Calculated properties

Formula & Space group & Theory & Remark & Result \\
\hline
indium (In) & I4/mmm, No. 139 & PBEsol & - & volume of the unit cell (2 atoms) 51.06 Å³ \\
IrCu2Zn & Cmcm & r²SCAN & - & unit cell volume 201.8 Å³; number of formula units Z 4 \\
CrRuCuIn & P4mm, No. 99 & PET-OMat-S (machine-learned potential) & not the ground state & conventional cell volume 61.55 Å³; number of atoms in the cell 4; volume per atom 15.39 Å³ \\
MgSn2As2 & R-3m, No. 166 & r²SCAN & - & volume of the conventional unit cell (hexagonal axes) 361.6 Å³; number of atoms in the cell 15 \\
SnZnTe2 & R3m, No. 160 & optB86b-vdW & - & conventional cell volume (hexagonal axes, 12 atoms) 394.8 Å³ \\
magnesium metasilicate (MgSiO3) & C2/m, No. 12 & rigid-ion Morse (force field) & - & volume of the unit cell 189.9 Å³; number of atoms in the cell 20 \\
AlB2-type scandium diboride & - & LDA & - & conventional cell volume 28.80 Å³; number of atoms in the cell 3; volume per atom 9.599 Å³ \\
w-BN & P63mc & r2SCAN+D4 & - & volume of the unit cell (Z = 2) 23.45 Å³; volume per atom 5.862 Å³ \\
Zr3Co2In3 & P-62m, No. 189 & PBEsol & - & volume of the unit cell (8 atoms) 146.7 Å³ \\
CoFeBO4 & Pnma, No. 62 & r²SCAN & - & unit-cell volume (28 atoms) 253.7 Å³ \\
TlGaBi2 & P4/mmm, No. 123 & revPBE & - & volume of the conventional unit cell (Z = 1) 124.6 Å³ \\
calcium monophosphide (CaP) & P-62m, No. 189 & r²SCAN & - & unit cell volume (12 atoms) 289.2 Å³; volume per atom 24.10 Å³ \\